Calculated properties

CsCuBe2F8 [R-3]
functional: r2SCAN meta-GGA
cell volume (hexagonal axes): 514.8 Å³
number of atoms in the cell: 36
volume per atom: 14.30 Å³